| Crystal | Space group | System | Functional | Result |
|---|---|---|---|---|
| HfZr2TiSi8 | Amm2 | neutral Zr vacancy, 36-atom cell | PBEsol | density of states within about 0.4 eV of the Fermi level 0.242 states/eV per atom |
| Si2CSn | Fmm2, No. 42 | +3% biaxial strain in the (010) plane | r²SCAN | energy relative to the unstrained cell 22.13 meV/atom; mean in-plane stress, positive in tension 6.030 GPa |